Calculated properties

Crystal; Space group; Method; Mean atomic volume [Å³/atom]
Sc10TaNb9O40; P2; DFT-r2SCAN; 11.6